Simulation summary

Formula & Space group & Functional & Field gradient Vzz (Zn) [×10²¹ V/m²] & Field gradient's asymmetry (Zn) & Quadrupole coupling size (Zn) [MHz] & Highest NQR line (Zn) [MHz] & Field gradient Vzz (Ga) [×10²¹ V/m²] & Field gradient's asymmetry (Ga) \\
\hline
Pt9Zn2Ga & P4/mmm & r2SCAN & 0.13 & 0.00 & 0.380 & 0.114 & -0.19 & 0.00 \\